Calculated properties

Ag3 Hf2 Ni1 [P4mm, no. 99] by r²SCAN -> energy above the convex hull 107 meV per atom, energy of cohesion 4.43 eV per atom, N(E$_{F}$) 0.24 per eV per atom, unrenormalised electronic heat capacity coefficient 3.42 mJ/(mol K²), ρ$_{calc}$ 11.86 g cm⁻³, formation enthalpy with spin-orbit coupling -0.100 eV per atom
wurtz-stannite Ag$_{2}$CdGeS$_{4}$ by r2SCAN, harmonic -> upper-to-lower edge frequency ratio of the lowest phonon band gap (r2SCAN, 1 if no gap) 1.19, vibrational zero-point energy at the r²SCAN level 33.5 meV per atom, r2SCAN vibrational entropy at 298 K 295.2 J/(mol K)
Sc4GeTe3 [Cmmm] by r2SCAN, harmonic, at constant volume -> constant-volume heat capacity at 298 K (r2SCAN, harmonic approximation) 190.4 J/(mol K)
BaSrAu2In2 [P-3m1] by r²SCAN -> energy above the convex hull 56 meV per atom, energy of cohesion 3.26 eV per atom, N(E$_{F}$) 0.81 per eV per atom, unrenormalised electronic heat capacity coefficient 11.46 mJ/(mol K²), ρ$_{calc}$ 8.04 g cm⁻³, formation enthalpy with spin-orbit coupling -0.696 eV per atom